First-principles data

Crystal	Symmetry	Theory	Result
CeGdO2I2	P4mm	r²SCAN+rVV10	unit cell volume 149.3 Å³; number of formula units Z 1
ordered MgSe0.5S0.5	No. 115	HSEsol	unit cell volume 96.32 Å³; number of atoms in the cell 4
B2 CuZr	-	PET-OMat-S (machine-learned potential)	unit cell volume (Z = 1) 34.80 Å³; volume per atom 17.40 Å³
LiAlSnPbO6	R3	r²SCAN-L	unit cell volume (hexagonal axes, Z = 3) 335.3 Å³
ZrNi6Si4	P-6m2	HSE	unit cell volume 131.6 Å³; number of formula units Z 1
Ca5Ge3O	No. 140	r²SCAN	unit cell volume (Z = 4) 880.6 Å³
Mg6LuSc intermetallic	No. 187	rVV10	unit cell volume (Z = 1) 186.5 Å³
LiCa3Mg5P5S	No. 156	HSE	unit cell volume (Z = 1) 315.9 Å³